Simulation summary

1. ScNiRhCu (Pmmm, #47): r²SCAN modulus of elasticity in shear 70.3 GPa, Young's modulus (Y) 184 GPa, Poisson coefficient 0.31, density ρ 8.28 g cm⁻³, bulk modulus −V(∂P/∂V) 163 GPa, A^U 0.63
2. MnPd3Ge2 (Pnma, #62): r²SCAN maximum ρλ over the transport axes 36.4 ×10⁻¹⁶ Ω m², degree of spin polarization of the current 51 %